Computed values

With HSE06 hybrid DFT, we obtain for SrMnF5 (C2/c) a computed band-gap energy of 4.00 eV.
With HSE12s, we obtain for Y2VIr3 (R-3m) a computed band-gap energy of 0.00 eV.
With HSE06 hybrid DFT, we obtain for rhombohedral VHSe2 (R3m) a computed band-gap energy of 1.41 eV.
With HSE06 hybrid DFT, we obtain for a cubic MgZrZn2(1 1 0) slab (Fm-3m) (20.7 Å film) a computed band-gap energy of 0.00 eV.